Simulation summary

HSE06 predicts that In2AlPSb2 (Imm2, no. 44) has a unit cell volume (Z = 2) of 355.4 Å³.

r2SCAN predicts that MgGaAlS3Se (P1) has a conventional cell volume of 160.5 Å³ and a number of atoms in the cell of 7.

PBEsol predicts that NaLiBa6N2 (P-6m2, no. 187) has a volume of the conventional unit cell of 404.0 Å³ and a number of formula units Z of 1.

PBE gives Li3Ga (Fm-3m, no. 225) a cell volume V (16 atoms) of 259.9 Å³.

PET-MAD-S 1.6 (machine-learned potential) predicts that B2AsP (Pmc21, no. 26) has a unit-cell volume (8 atoms) of 101.2 Å³.

MACE-MPA-0 (machine-learned potential) predicts that Y4HfZrSi2O14 (Cm, no. 8) has a volume of the conventional unit cell (44 atoms) of 659.6 Å³ and a volume per atom of 14.99 Å³.

TM gives Ru3Al2B2 (Cmmm, no. 65) a unit cell volume of 155.1 Å³ and a number of formula units Z of 2.

r2SCAN+U gives Ba2La2Co4O11 (Pmmm, no. 47) a unit cell volume of 242.4 Å³ and a number of atoms in the cell of 19.

SevenNet-0 (machine-learned potential) gives CoF3 (R-3c, no. 167) (remark: doubtful) a cell volume (hexagonal axes, 24 atoms) of 339.9 Å³.

LDA predicts that Zn3SnSe4 (I-42m) has a unit-cell volume (16 atoms) of 393.1 Å³.

PBE gives B1 YN a cell volume (Z = 4) of 118.1 Å³ and a volume per atom of 14.76 Å³.

r2SCAN+rVV10 predicts that HfPt2Se6 (C2/m, no. 12) has a unit cell volume (18 atoms) of 414.5 Å³.